Computed values

* N1 O1 Ti4 (space group P2/m), on the lattice of Ti4CO: GGA-PBEsol (remark: without LO-TO splitting) highest Γ-point phonon frequency 576 cm^-1
* K2O(110) grown on YF3(010): r2SCAN+rVV10 with HSE06 band edges valence-band offset (K2O minus YF3) 3.87 eV, conduction-band offset (K2O minus YF3) -3.22 eV
* C18H11BF2N2O2 (space group P21): r2SCAN+rVV10 ΔE_hull 261 meV atom⁻¹, atomization energy per atom 5.52 eV/atom, density 1.61 g/cc
* As1 O1 Pd1 Y1 (space group P4/nmm): r²SCAN real part of the dielectric function at 633 nm 6.0, imaginary part of the dielectric function at 633 nm 1.0